formula, symmetry, system, method, remark, result
Ru2SeS3, P21, holes, r2SCAN + spin-orbit coupling, "The undoped crystal's own electrons and holes change the coefficient by 10 μV/K or more up to 10¹⁸ per cm³ at 600 K and up to 10²⁰ at 900 K, and the second set's often at heavier doping and lower temperature too. Those values, of which some even have their sign reversed, hang on the gap, and on giving electrons and holes the same relaxation time. r2SCAN usually makes a gap too narrow. HSE06 gives these bands a gap of 1.45 eV", "Seebeck coefficient (1e+18 cm⁻³ doping, 300 K) 749 uV/K; Seebeck coefficient (1e+19 cm⁻³ doping, 300 K) 551 uV/K; Seebeck coefficient (1e+20 cm⁻³ doping, 300 K) 357 uV/K; Seebeck coefficient (1e+21 cm⁻³ doping, 300 K) 179 uV/K"
Ba2CdB6O12, R-3, n-type carriers, HSE06 + spin-orbit coupling, -, "Seebeck coefficient (1e+18 cm⁻³ doping, 300 K) -417 uV/K; Seebeck coefficient (1e+19 cm⁻³ doping, 300 K) -225 uV/K; Seebeck coefficient (1e+20 cm⁻³ doping, 300 K) -75 uV/K"
Ba3MgSi2O8, P-3, holes, r2SCAN + spin-orbit coupling, "The holes are so heavy that they may hop rather than move in bands, which the calculation assumes", "Seebeck coefficient (1e+18 cm⁻³ doping, 300 K) 717 uV/K; Seebeck coefficient (1e+19 cm⁻³ doping, 300 K) 518 uV/K; Seebeck coefficient (1e+20 cm⁻³ doping, 300 K) 320 uV/K; Seebeck coefficient (1e+21 cm⁻³ doping, 300 K) 130 uV/K"
barium vanadium selenide (Ba3V2Se8), R-3m, n-type carriers, HSE06 + spin-orbit coupling, -, "Seebeck coefficient (1e+18 cm⁻³ doping, 300 K) -691 uV/K; Seebeck coefficient (1e+19 cm⁻³ doping, 300 K) -493 uV/K; Seebeck coefficient (1e+20 cm⁻³ doping, 300 K) -295 uV/K; Seebeck coefficient (1e+21 cm⁻³ doping, 300 K) -103 uV/K"
KPO2F2, Pnma, holes, HSE06 + spin-orbit coupling, "The holes are so heavy that they may hop rather than move in bands, which the calculation assumes", "Seebeck coefficient (1e+18 cm⁻³ doping, 300 K) 766 uV/K; Seebeck coefficient (1e+19 cm⁻³ doping, 300 K) 568 uV/K; Seebeck coefficient (1e+20 cm⁻³ doping, 300 K) 369 uV/K; Seebeck coefficient (1e+21 cm⁻³ doping, 300 K) 169 uV/K"
SnGe3S4, Pm, holes, r2SCAN + spin-orbit coupling, "The undoped crystal's own electrons and holes change the coefficient by 10 μV/K or more up to 10¹⁸ per cm³ at 900 K, and the second set's often at heavier doping and lower temperature too. Those values hang on the gap, and on giving electrons and holes the same relaxation time. r2SCAN usually makes a gap too narrow. HSE06 gives these bands a gap of 1.45 eV", "Seebeck coefficient (1e+18 cm⁻³ doping, 300 K) 575 uV/K; Seebeck coefficient (1e+19 cm⁻³ doping, 300 K) 379 uV/K; Seebeck coefficient (1e+20 cm⁻³ doping, 300 K) 202 uV/K; Seebeck coefficient (1e+21 cm⁻³ doping, 300 K) 68 uV/K"
LiCaMgSiN3, C2/m, n-type carriers, HSE06 + spin-orbit coupling, -, "Seebeck coefficient (1e+18 cm⁻³ doping, 300 K) -452 uV/K; Seebeck coefficient (1e+19 cm⁻³ doping, 300 K) -270 uV/K; Seebeck coefficient (1e+20 cm⁻³ doping, 300 K) -139 uV/K; Seebeck coefficient (1e+21 cm⁻³ doping, 300 K) -47 uV/K"
copper tungsten telluride (Cu2WTe4), I-42m, n-type carriers, r2SCAN + spin-orbit coupling, "The undoped crystal's own electrons and holes change the coefficient by 10 μV/K or more up to 10¹⁸ per cm³ at 600 K and up to 10¹⁹ at 900 K, and the second set's often at heavier doping and lower temperature too. Those values, of which some even have their sign reversed, hang on the gap, and on giving electrons and holes the same relaxation time. r2SCAN usually makes a gap too narrow. HSE06 gives these bands a gap of 0.95 eV", "Seebeck coefficient (1e+18 cm⁻³ doping, 300 K) -543 uV/K; Seebeck coefficient (1e+19 cm⁻³ doping, 300 K) -349 uV/K; Seebeck coefficient (1e+20 cm⁻³ doping, 300 K) -187 uV/K; Seebeck coefficient (1e+21 cm⁻³ doping, 300 K) -104 uV/K"
beta-K2Te2, P63/mmc, electrons, HSE06 + spin-orbit coupling, -, "Seebeck coefficient (1e+18 cm⁻³ doping, 300 K) -389 uV/K; Seebeck coefficient (1e+19 cm⁻³ doping, 300 K) -201 uV/K; Seebeck coefficient (1e+20 cm⁻³ doping, 300 K) -68 uV/K"
SrZr(AsO4)2, C2/m, n-type carriers, HSE06 + spin-orbit coupling, -, "Seebeck coefficient (1e+18 cm⁻³ doping, 300 K) -552 uV/K; Seebeck coefficient (1e+19 cm⁻³ doping, 300 K) -355 uV/K; Seebeck coefficient (1e+20 cm⁻³ doping, 300 K) -168 uV/K; Seebeck coefficient (1e+21 cm⁻³ doping, 300 K) -29 uV/K"
HfZrO4, P-1, electrons, r2SCAN + spin-orbit coupling, -, "Seebeck coefficient (1e+18 cm⁻³ doping, 300 K) -595 uV/K; Seebeck coefficient (1e+19 cm⁻³ doping, 300 K) -398 uV/K; Seebeck coefficient (1e+20 cm⁻³ doping, 300 K) -208 uV/K; Seebeck coefficient (1e+21 cm⁻³ doping, 300 K) -70 uV/K"
Al2GeTe4, I-4, holes, HSE06 + spin-orbit coupling, -, "Seebeck coefficient (1e+18 cm⁻³ doping, 300 K) 579 uV/K; Seebeck coefficient (1e+19 cm⁻³ doping, 300 K) 381 uV/K; Seebeck coefficient (1e+20 cm⁻³ doping, 300 K) 188 uV/K; Seebeck coefficient (1e+21 cm⁻³ doping, 300 K) 39 uV/K"
Ga2SiTe, I-42d, holes, r2SCAN + spin-orbit coupling, "The undoped crystal's own electrons and holes change the coefficient by 10 μV/K or more up to 10¹⁸ per cm³ at 900 K, and the second set's often at heavier doping and lower temperature too. Those values hang on the gap, and on giving electrons and holes the same relaxation time. r2SCAN usually makes a gap too narrow. HSE06 gives these bands a gap of 1.28 eV", "Seebeck coefficient (1e+18 cm⁻³ doping, 300 K) 384 uV/K; Seebeck coefficient (1e+19 cm⁻³ doping, 300 K) 216 uV/K; Seebeck coefficient (1e+20 cm⁻³ doping, 300 K) 94 uV/K; Seebeck coefficient (1e+21 cm⁻³ doping, 300 K) 36 uV/K"
Ba2Sr2P2O, I4/mmm, n-type carriers, r2SCAN + spin-orbit coupling, "The undoped crystal's own electrons and holes change the coefficient by 10 μV/K or more up to 10¹⁸ per cm³ at 900 K, and the second set's often at heavier doping and lower temperature too. Those values hang on the gap, and on giving electrons and holes the same relaxation time. r2SCAN usually makes a gap too narrow. HSE06 gives these bands a gap of 1.19 eV", "Seebeck coefficient (1e+18 cm⁻³ doping, 300 K) -356 uV/K; Seebeck coefficient (1e+19 cm⁻³ doping, 300 K) -172 uV/K; Seebeck coefficient (1e+20 cm⁻³ doping, 300 K) -52 uV/K"
Sr2GeS4, P21/m, n-type carriers, HSE06 + spin-orbit coupling, -, "Seebeck coefficient (1e+18 cm⁻³ doping, 300 K) -503 uV/K; Seebeck coefficient (1e+19 cm⁻³ doping, 300 K) -311 uV/K; Seebeck coefficient (1e+20 cm⁻³ doping, 300 K) -152 uV/K; Seebeck coefficient (1e+21 cm⁻³ doping, 300 K) -46 uV/K"
Zn3Se2S, Cc, holes, HSE06 + spin-orbit coupling, -, "Seebeck coefficient (1e+18 cm⁻³ doping, 300 K) 502 uV/K; Seebeck coefficient (1e+19 cm⁻³ doping, 300 K) 309 uV/K; Seebeck coefficient (1e+20 cm⁻³ doping, 300 K) 142 uV/K; Seebeck coefficient (1e+21 cm⁻³ doping, 300 K) 52 uV/K"